r2SCAN predicts that the (010) surface plane of Zn$_2$AlO$_2$N (Cmc2$_1$) (top layer AlN, then Zn$_2$O$_2$) has an out-of-plane displacement of outer aluminum atoms (positive away from the slab centre) of -0.31 Å and an out-of-plane displacement of outer nitrogen atoms (positive away from the slab centre) of 0.09 Å.

r2SCAN gives Mg$_2$RhB$_6$ (Pbam) a single-crystal elastic constant C44 of 86.8 GPa, a single-crystal elastic constant C55 of 111 GPa and a single-crystal elastic constant C66 of 194 GPa.

r2SCAN+rVV10 gives C15H11NO4 (P-1) an average Bader charge of C of 0.29 e, an average Bader charge of H of 0.19 e, an average Bader charge of O of -1.25 e and an average Bader charge of N of -1.38 e.

r2SCAN+rVV10 with HSE06 band edges gives the Ag vacancy (V$_{Ag}$) in AgCuAl$_2$Te$_4$ (I$\bar{4}$) an ε(0/1−) − E$_v$ of 0.08 eV and an E$_c$ − ε(0/1−) of 2.04 eV.